Computed values

formula, space group, theory, result
Fr5AgSb2, "R-3m, No. 166", r2SCAN+rVV10, convex hull distance ΔE_hull 0.0 meV/atom; ρ 6.48 g/cm3; energy of formation including the spin-orbit interaction -0.495 eV per atom
Ca4PdAgAu2, "R-3m, No. 166", r2SCAN, lightness in the CIE L*a*b* color space 83; a* coordinate in CIELAB color space -1; CIELAB b* 10; C* 10
C10H26Cu3N4O20, "P-1, No. 2", r2SCAN+U+rVV10, first-neighbor distance r(H–O) 0.97 Å; first-neighbor distance r(H–C) 1.08 Å; first-neighbor distance r(C–O) 1.25 Å; nearest-neighbour N–N distance 1.32 Å; first-neighbor distance r(N–C) 1.36 Å; first-neighbor distance r(N–Cu) 1.95 Å
Ba5Ho8Zn4O21, "I4/m, No. 87", r2SCAN, avg. on-site spring constant k of Ba 104 N/m; avg. on-site spring constant k of Ho 252 N/m; avg. on-site spring constant k of Zn 175 N/m; avg. on-site spring constant k of O 147 N/m